Computed values

compound  space group  case  theory  theoretical E_g (direct) [eV]
Zr2N2S  P-3m1  (11-20) surface, 7.2 Å film  HSE06  1.808
Cs2PbI2At2  I4/mmm  at 1.5 GPa  HSE06  2.088
Sr2PdH4  I4/mmm  constrained to the Ca2PdH4 lattice  HSE06  1.917
half-Heusler TiIrAs  -  at 4 GPa  HSE06  1.826